First-principles data

1. wurtzite-kesterite Ag2ZnSiS4: r²SCAN cell volume 332.8 Å³, number of atoms in the cell 16